Simulation summary

C2/c Pd5B2(201) on P6322 BaAl2O4(0001) by r²SCAN+rVV10 with HSE06 band edges (remark: this method failed a lab check: a barrier's change between two metals on one substrate) -> electron barrier 2.49 eV, hole barrier 3.14 eV